PET-OMat-S (machine-learned potential) gives Ga2IrLi (Fm-3m) a unit cell volume (16 atoms) of 227.3 Å³ and a volume per atom of 14.21 Å³.